Calculated properties

TPSS run on Ba2CaSnSeS3 [Pm, monoclinic] (remark: doubtful: it includes the strain energy of another functional's geometry) finished: energy of mixing from Ba2CaSnSe4 and Ba2CaSnS4 in the P2/m structure = 6.446 meV/atom